LaRu₂Ge₂ (space group I4/mmm) by PET-OMAD-S (machine-learned potential) => unit cell volume (Z = 2) 183.3 Å³
PbTi₂SnSe₆ (space group P4/mmm) by DFT-PBE => unit cell volume (10 atoms) 251.9 Å³